carbon occupying the silicon site at the interface of CaF2 grown on (111)-oriented silicon (1.95×10¹⁴ atoms/cm²) was studied in hybrid DFT (HSE06) (remark: an idealized interface; this method failed its lab check), where its segregation energy relative to bulk silicon equals -0.02 eV and its ΔV_dopant (electron energy, CaF2 − Si) equals 0.02 eV.

F as an interstitial at the interface of SiO2 on Si(001), graded model (0.84×10¹⁴ per cm²) was studied in DFT (r2SCAN) (remark: another sort of site lies lower; a nearly equal site gives another shift; an idealized interface; this method failed its lab check), where its segregation energy relative to bulk silicon equals -1.39 eV and its ΔV_dopant (electron energy, SiO2 − Si) equals 0.08 eV.

Within hybrid DFT (HSE06), In-doped ScSi(010)/Si(001) interface (In on Si site) (1.69×10¹⁴ atoms/cm²) (remark: a nearly equal site gives another shift; the reference site may not be converged; a lone dopant may differ; an idealized interface; the same calculation in r2SCAN failed its lab check) is found to have a segregation energy relative to bulk silicon of -1.13 eV, a segregation energy from bulk ScSi of -0.90 eV and a relative solute energy in bulk ScSi (solute in bulk Si taken as zero) of -0.24 eV.

Within hybrid DFT (HSE06), B-doped TiSi(101)/Si(001) interface (B on Si site) (1.69×10¹⁴ atoms/cm²) (remark: a lone dopant may differ; an idealized interface; the same calculation in r2SCAN failed its lab check) is found to have a segregation energy relative to bulk silicon of -0.85 eV, a segregation energy from bulk TiSi of -0.42 eV, a relative solute energy in bulk TiSi (solute in bulk Si taken as zero) of -0.43 eV and a Schottky barrier height change for electrons relative to the clean interface of 0.02 eV.

Within hybrid DFT (HSE06), Ga in place of Si at the interface of SiO2 on Si(001), rough model (1.69×10¹⁴ per cm²) (remark: an idealized interface; this method failed its lab check) is found to have a segregation energy relative to bulk silicon of -0.23 eV.

Within hybrid DFT (HSE06), interstitial O at the CoSi2(110)/Si(110) interface (1.59×10¹⁴ atoms/cm²) (remark: the contact is strongly strained; this method puts another site lower; an idealized interface; the same calculation in r2SCAN failed its lab check) is found to have a segregation energy relative to bulk silicon of -0.06 eV, a segregation energy from bulk CoSi2 of -1.32 eV and a relative solute energy in bulk CoSi2 (solute in bulk Si taken as zero) of 1.26 eV.

Within DFT (r2SCAN), In-doped ZrSi2(010)/Si(001) interface (In on Si site) (1.69×10¹⁴ atoms/cm²) (remark: the contact is strongly strained; an idealized interface; this method failed its lab check) is found to have a segregation energy relative to bulk silicon of -0.83 eV, a segregation energy from bulk ZrSi2 of 0.42 eV and a relative solute energy in bulk ZrSi2 (solute in bulk Si taken as zero) of -1.25 eV.

Within DFT (r2SCAN), As-doped TiSi(101)/Si(001) interface (As on Si site) (0.84×10¹⁴ atoms/cm²) (remark: a nearly equal site gives another shift; an idealized interface; this method failed its lab check) is found to have a segregation energy relative to bulk silicon of -0.77 eV, a segregation energy from bulk TiSi of -0.41 eV and a Schottky barrier height change for electrons relative to the clean interface of -0.16 eV.

Within DFT (r2SCAN), Sb in place of Si at the interface of SiO2 on 4H-SiC(0001) (1.74×10¹⁴ per cm²) (remark: an idealized interface; this method failed its lab check) is found to have a difference in dopant formation energy, interface minus bulk 4H-SiC of -1.06 eV.

Al in place of Si at the interface of C54-TiSi2(010) on Si(001) (1.35×10¹⁴ per cm²) was studied in hybrid DFT (HSE06) (remark: the contact is strongly strained; the reference site may not be converged; an idealized interface; the same calculation in r2SCAN failed its lab check), where its segregation energy relative to bulk silicon equals -1.85 eV, its dopant energy at the interface minus that in bulk C54-TiSi2 equals -0.93 eV and its ΔE_part (C54-TiSi2 − Si) equals -0.92 eV.

the AlN/GaN(0001) heterojunction with an interfacial As_N defect (2.85×10¹⁴ atoms/cm²) was studied in hybrid DFT (HSE06), where its segregation energy from bulk GaN equals 0.00 eV, its segregation energy from bulk AlN equals -1.44 eV and its impurity energy difference (AlN bulk minus GaN bulk) equals 1.44 eV.

NiSi0.5Ge0.5(010)//Si0.5Ge0.5(001) interface, Sb on Ge/Si site (1.62×10¹⁴ atoms/cm²) was studied in DFT (r2SCAN) (remark: the reference site may not be converged; an idealized interface; this method failed its lab check), where its segregation energy from bulk Si0.5Ge0.5 equals -0.86 eV, its segregation energy from bulk NiSi0.5Ge0.5 equals -0.55 eV and its impurity energy difference (NiSi0.5Ge0.5 bulk minus Si0.5Ge0.5 bulk) equals -0.31 eV.